* Y2AgAl3 (Cm): r2SCAN (remark: metallic, and in good metals electrons carry most of the heat) ratio of bulk to shear moduli (K/G) 1.53, longitudinal elastic wave velocity (vl) 5.63 km s⁻¹, transverse sound velocity 3.32 km s⁻¹, Debye-averaged speed of sound 3.68 km s⁻¹, Debye temperature (ΘD) 395 K, κph,min 0.89 W/(m K)